DFT results

Q: What does DFT (r2SCAN) give for NaNpF₆ (Fm-3m, #225)?
A: The electron density-of-states effective mass is 43 m₀, the CB effective density of states at room temperature is 7.1e+21 cm⁻³, the energy separation to the next conduction band of the same spin is 0.00 eV, the energy offset to the CBM of the other spin channel is 0.48 eV, the valence band DOS mass is 18 m₀ and the valence band effective density of states N_v at room temperature is 1.9e+21 cm⁻³.

Q: What does r2SCAN+rVV10 give for AgIn₅S₈ (P-42m, #111)?
A: The electron density-of-states effective mass is 0.20 m₀, the CB effective density of states at room temperature is 2.3e+18 cm⁻³, the splitting between the lowest and second-lowest conduction bands is 1.39 eV, the hole eff. mass is 1.5 m₀, the valence band DOS mass is 5.3 m₀ and the valence band effective density of states N_v at room temperature is 3e+20 cm⁻³.

Task: estimate the DFT (r2SCAN) result for LaHfSbO₆ (P-31c, #163).
Answer: electron density-of-states effective mass 0.72 m₀, CB effective density of states at room temperature 1.5e+19 cm⁻³, splitting between the lowest and second-lowest conduction bands 0.09 eV, hole eff. mass 5.3 m₀, valence band DOS mass 7.9 m₀ and valence band effective density of states N_v at room temperature 5.6e+20 cm⁻³

Q: What does r2SCAN+rVV10 give for C10H10N4O6Zn (P21/c)?
A: The electron density-of-states effective mass is 4.2 m₀, the CB effective density of states at room temperature is 2.2e+20 cm⁻³, the splitting between the lowest and second-lowest conduction bands is 0.00 eV, the hole eff. mass is 26 m₀, the valence band DOS mass is 18 m₀ and the valence band effective density of states N_v at room temperature is 1.9e+21 cm⁻³.

Q: What does r2SCAN+rVV10 give for Cs₂NbBr₂Cl₄ (I4/mmm, #139)?
A: The electron density-of-states effective mass is 2.4 m₀, the CB effective density of states at room temperature is 9.4e+19 cm⁻³, the energy separation to the next conduction band of the same spin is 0.01 eV, the energy offset to the CBM of the other spin channel is 0.44 eV, the hole eff. mass is 2.2 m₀ and the valence band DOS mass is 1.3 m₀.

Q: What does r2SCAN+rVV10 give for Cs₂HfCl₈ (C2/m, #12)?
A: The electron density-of-states effective mass is 10 m₀, the CB effective density of states at room temperature is 8.4e+20 cm⁻³, the splitting between the lowest and second-lowest conduction bands is 1.39 eV, the hole eff. mass is 3.2 m₀, the valence band DOS mass is 4.3 m₀ and the valence band effective density of states N_v at room temperature is 2.2e+20 cm⁻³.

Task: estimate the r2SCAN+rVV10 result for LiSbBr₆ (C2/m, #12).
Answer: electron density-of-states effective mass 0.39 m₀, CB effective density of states at room temperature 6.1e+18 cm⁻³, splitting between the lowest and second-lowest conduction bands 4.78 eV, hole eff. mass 3.9 m₀, valence band DOS mass 6.4 m₀ and valence band effective density of states N_v at room temperature 4e+20 cm⁻³

Task: estimate the r2SCAN+rVV10 result for Tl₄Nb₂S₁₁ (P-1, #2).
Answer: electron density-of-states effective mass 6.4 m₀, CB effective density of states at room temperature 4.1e+20 cm⁻³, splitting between the lowest and second-lowest conduction bands 0.01 eV, hole eff. mass 1.7 m₀, valence band DOS mass 2.6 m₀ and valence band effective density of states N_v at room temperature 1.1e+20 cm⁻³

Q: What does DFT (r2SCAN) give for cesium aluminum tungstate (CsAlW₂O₈) (P-3m1, #164)?
A: The electron density-of-states effective mass is 8.6 m₀, the CB effective density of states at room temperature is 6.3e+20 cm⁻³, the splitting between the lowest and second-lowest conduction bands is 0.00 eV, the hole eff. mass is 3.5 m₀, the valence band DOS mass is 6.3 m₀ and the valence band effective density of states N_v at room temperature is 4e+20 cm⁻³.

Task: estimate the r2SCAN+rVV10 result for Ga3Cl7 (Pna21).
Answer: electron density-of-states effective mass 3.7 m₀, CB effective density of states at room temperature 1.8e+20 cm⁻³, splitting between the lowest and second-lowest conduction bands 0.00 eV, hole eff. mass 3.1 m₀, valence band DOS mass 2.5 m₀ and valence band effective density of states N_v at room temperature 1e+20 cm⁻³

Q: What does r2SCAN+rVV10 give for GeP₂S₆ (R3, #146)?
A: The electron density-of-states effective mass is 0.45 m₀, the CB effective density of states at room temperature is 7.6e+18 cm⁻³, the splitting between the lowest and second-lowest conduction bands is 2.43 eV, the hole eff. mass is 1.9 m₀, the valence band DOS mass is 7.5 m₀ and the valence band effective density of states N_v at room temperature is 5.1e+20 cm⁻³.

Q: What does DFT (r2SCAN) give for CuRhS₂ (P2₁/m, #11)?
A: The electron density-of-states effective mass is 1.0 m₀, the CB effective density of states at room temperature is 2.6e+19 cm⁻³, the splitting between the lowest and second-lowest conduction bands is 0.54 eV, the hole eff. mass is 1.7 m₀, the valence band DOS mass is 6.1 m₀ and the valence band effective density of states N_v at room temperature is 3.8e+20 cm⁻³.

Task: estimate the DFT (r2SCAN) result for RbNa₂Cu₃P₂ (R-3m, #166).
Answer: electron density-of-states effective mass 0.33 m₀, CB effective density of states at room temperature 4.7e+18 cm⁻³, splitting between the lowest and second-lowest conduction bands 1.13 eV, hole eff. mass 0.50 m₀, valence band DOS mass 0.93 m₀ and valence band effective density of states N_v at room temperature 2.3e+19 cm⁻³

Task: estimate the r2SCAN+rVV10 result for RbK2LaCl6 (R3).
Answer: electron density-of-states effective mass 39 m₀, CB effective density of states at room temperature 6.2e+21 cm⁻³, splitting between the lowest and second-lowest conduction bands 0.07 eV, hole eff. mass 42 m₀, valence band DOS mass 30 m₀ and valence band effective density of states N_v at room temperature 4.1e+21 cm⁻³

Task: estimate the DFT (r2SCAN) result for Ba₈SrCa₃W₄O₂₄ (P-1, #2).
Answer: electron density-of-states effective mass 1.7 m₀, CB effective density of states at room temperature 5.6e+19 cm⁻³, splitting between the lowest and second-lowest conduction bands 0.01 eV, hole eff. mass 6.4 m₀, valence band DOS mass 8.2 m₀ and valence band effective density of states N_v at room temperature 5.9e+20 cm⁻³

Task: estimate the r2SCAN+rVV10 result for C11H10Cl2N4OZn (Fdd2).
Answer: electron density-of-states effective mass 12 m₀, CB effective density of states at room temperature 1e+21 cm⁻³, splitting between the lowest and second-lowest conduction bands 0.00 eV, hole eff. mass 12 m₀, valence band DOS mass 16 m₀ and valence band effective density of states N_v at room temperature 1.6e+21 cm⁻³

Q: What does r2SCAN+rVV10 give for CsRbCa₂Sb₂ (P4mm, #99)?
A: The electron density-of-states effective mass is 0.78 m₀, the CB effective density of states at room temperature is 1.7e+19 cm⁻³, the splitting between the lowest and second-lowest conduction bands is 0.20 eV, the hole eff. mass is 3.7 m₀, the valence band DOS mass is 9.9 m₀ and the valence band effective density of states N_v at room temperature is 7.8e+20 cm⁻³.

Task: estimate the DFT (r2SCAN) result for LaInPO (R-3m).
Answer: electron density-of-states effective mass 4.3 m₀, CB effective density of states at room temperature 2.3e+20 cm⁻³, splitting between the lowest and second-lowest conduction bands 0.32 eV, hole eff. mass 1.7 m₀, valence band DOS mass 3.3 m₀ and valence band effective density of states N_v at room temperature 1.5e+20 cm⁻³

Q: What does DFT (r2SCAN) give for tritin tetroxide (Sn₃O₄) (P4₂/mbc, #135)?
A: The electron density-of-states effective mass is 0.34 m₀, the CB effective density of states at room temperature is 5e+18 cm⁻³, the splitting between the lowest and second-lowest conduction bands is 0.31 eV, the hole eff. mass is 1.5 m₀, the valence band DOS mass is 3.0 m₀ and the valence band effective density of states N_v at room temperature is 1.3e+20 cm⁻³.

Task: estimate the r2SCAN+U+rVV10 result for Ag₂CdMnBr₆ (R3, #146).
Answer: electron density-of-states effective mass 0.25 m₀, CB effective density of states at room temperature 3.2e+18 cm⁻³, energy separation to the next conduction band of the same spin 1.01 eV, hole eff. mass 2.7 m₀, valence band DOS mass 5.1 m₀ and valence band effective density of states N_v at room temperature 2.9e+20 cm⁻³

Q: What does DFT (r2SCAN) give for CuPdP2O7 (C2)?
A: The electron density-of-states effective mass is 8.7 m₀, the CB effective density of states at room temperature is 6.5e+20 cm⁻³, the energy separation to the next conduction band of the same spin is 0.47 eV, the hole eff. mass is 12 m₀, the valence band DOS mass is 12 m₀ and the valence band effective density of states N_v at room temperature is 1e+21 cm⁻³.

Task: estimate the r2SCAN+rVV10 result for C₂₈H₂₆N₄O₈ (P-1, #2).
Answer: electron density-of-states effective mass 11 m₀, CB effective density of states at room temperature 9.4e+20 cm⁻³, splitting between the lowest and second-lowest conduction bands 0.01 eV, hole eff. mass 21 m₀, valence band DOS mass 9.0 m₀ and valence band effective density of states N_v at room temperature 6.8e+20 cm⁻³

Q: What does r2SCAN+rVV10 give for C₄H₃CuI₂N₂ (P2₁2₁2₁, #19)?
A: The electron density-of-states effective mass is 6.0 m₀, the CB effective density of states at room temperature is 3.7e+20 cm⁻³, the splitting between the lowest and second-lowest conduction bands is 0.00 eV, the hole eff. mass is 1.5 m₀, the valence band DOS mass is 5.2 m₀ and the valence band effective density of states N_v at room temperature is 3e+20 cm⁻³.

Task: estimate the DFT (r2SCAN) result for La₅O₄(SeO₃)₂Cl₃ (C2/m, #12).
Answer: electron density-of-states effective mass 3.1 m₀, CB effective density of states at room temperature 1.3e+20 cm⁻³, splitting between the lowest and second-lowest conduction bands 0.34 eV, hole eff. mass 3.1 m₀, valence band DOS mass 5.7 m₀ and valence band effective density of states N_v at room temperature 3.4e+20 cm⁻³

Q: What does DFT (r2SCAN) give for Rb3K(SeO3)2 (P-3m1)?
A: The electron density-of-states effective mass is 2.6 m₀, the CB effective density of states at room temperature is 1e+20 cm⁻³, the splitting between the lowest and second-lowest conduction bands is 0.49 eV, the hole eff. mass is 7.3 m₀, the valence band DOS mass is 6.1 m₀ and the valence band effective density of states N_v at room temperature is 3.8e+20 cm⁻³.

Q: What does r2SCAN+rVV10 give for (NH₄)₂Se₂ (Amm2, #38)?
A: The electron density-of-states effective mass is 0.68 m₀, the CB effective density of states at room temperature is 1.4e+19 cm⁻³, the splitting between the lowest and second-lowest conduction bands is 2.53 eV, the hole eff. mass is 1.6 m₀, the valence band DOS mass is 2.7 m₀ and the valence band effective density of states N_v at room temperature is 1.1e+20 cm⁻³.

Task: estimate the DFT (r2SCAN) result for Bi₂Ge₂O₇ (C2/m, #12).
Answer: electron density-of-states effective mass 0.55 m₀, CB effective density of states at room temperature 1e+19 cm⁻³, splitting between the lowest and second-lowest conduction bands 1.80 eV, hole eff. mass 1.3 m₀, valence band DOS mass 2.3 m₀ and valence band effective density of states N_v at room temperature 9e+19 cm⁻³

Task: estimate the r2SCAN+rVV10 result for RbThS₂F (P2₁/m, #11).
Answer: electron density-of-states effective mass 2.6 m₀, CB effective density of states at room temperature 1e+20 cm⁻³, splitting between the lowest and second-lowest conduction bands 0.20 eV, hole eff. mass 5.5 m₀, valence band DOS mass 9.8 m₀ and valence band effective density of states N_v at room temperature 7.7e+20 cm⁻³

Task: estimate the r2SCAN+U result for LiCaMoF₆ (P4₂nm, #102).
Answer: electron density-of-states effective mass 1.5 m₀, CB effective density of states at room temperature 4.7e+19 cm⁻³, energy separation to the next conduction band of the same spin 0.01 eV, energy offset to the CBM of the other spin channel 0.14 eV, hole eff. mass 34 m₀ and valence band DOS mass 19 m₀

Q: What does DFT (r2SCAN) give for LaAg₅F₈ (I-4m2, #119)?
A: The electron density-of-states effective mass is 0.56 m₀, the CB effective density of states at room temperature is 1.1e+19 cm⁻³, the splitting between the lowest and second-lowest conduction bands is 3.61 eV, the hole eff. mass is 7.3 m₀, the valence band DOS mass is 13 m₀ and the valence band effective density of states N_v at room temperature is 1.2e+21 cm⁻³.

Q: What does r2SCAN+U give for PaWO₄ (I-4m2, #119)?
A: The electron density-of-states effective mass is 36 m₀, the CB effective density of states at room temperature is 5.3e+21 cm⁻³, the energy separation to the next conduction band of the same spin is 0.00 eV, the hole eff. mass is 3.2 m₀, the valence band DOS mass is 5.4 m₀ and the valence band effective density of states N_v at room temperature is 3.1e+20 cm⁻³.

Task: estimate the DFT (r2SCAN) result for Rb3ZrF7 (Cm).
Answer: electron density-of-states effective mass 0.64 m₀, CB effective density of states at room temperature 1.3e+19 cm⁻³, splitting between the lowest and second-lowest conduction bands 0.39 eV, hole eff. mass 32 m₀, valence band DOS mass 27 m₀ and valence band effective density of states N_v at room temperature 3.4e+21 cm⁻³